| Crystal | Space group | Method | Remark | E_f [eV atom⁻¹] | experiment |
|---|---|---|---|---|---|
| triclinic Li3V(PO4)2 | P-1 | r2SCAN+U | - | -2.61 | - |
| orthorhombic Sc2SbS | Pnma | r²SCAN | - | -1.63 | - |
| rhombohedral CaY3Ni8 | R3m | r²SCAN | - | -0.31 | - |
| Rb6HgS4 | P63mc | r2SCAN+rVV10 | - | -1.16 | - |
| Zn2SnTe4 | I-4 | r2SCAN+D3(BJ) | - | -0.36 | - |
| orthorhombic Sr2AgMg | Amm2 | BEEF-vdW | - | -0.18 | - |
| La8Ge3Se5 | R-3m | PET-OMat-S (machine-learned potential) | - | -1.62 | - |
| monoclinic NbW2S3Te3 | Cm | optB88-vdW | doubtful: it includes the strain energy of another functional's geometry | -0.60 | - |
| tetragonal K2RuClBr5 | I4mm | PET-OMat-S (machine-learned potential) | - | -1.14 | - |
| monoclinic CuZrF6 | C2/m | r²SCAN | - | -3.17 | - |
| monoclinic Mg2AgGaSeS3 | Cm | LDA | doubtful: it includes the strain energy of another functional's geometry | -0.98 | - |
| Al2In2AsSb3 | C2 | LDA | - | -0.19 | - |
| monoclinic FeMoO4 | C2 | r2SCAN+U | - | -1.82 | FeMoO4 (phase not stated): formation enthalpy = -257 kcal/mol (298 K) |
| monoclinic Ba6InN | C2/m | r2SCAN+rVV10 | - | -0.37 | - |
| trigonal LiLaSTe | P3m1 | MACE-MPA-0 (machine-learned potential) | - | -1.65 | - |
| PbSn3Te3Se | Amm2 | PBEsol | - | -0.34 | - |